## InCrTaO6 (P4_2nm, No. 102)
r2SCAN+U results
magnetization M: 0.2 Bohr magnetons per atom

## Zr2Ge3 (Pmma, No. 51)
DFT (r2SCAN) results
magnetization M: 0.0 Bohr magnetons per atom

## C18H20CoN4O6 (P-1, No. 2)
r2SCAN+rVV10 results
magnetization M: 0.1 Bohr magnetons per atom

## Fe6InSi (P4/mmm, No. 123)
DFT (r2SCAN) results
remark: doubtful: it relaxed to a cell whose proportions differ from the given one's by over 8%
magnetization M: 1.9 Bohr magnetons per atom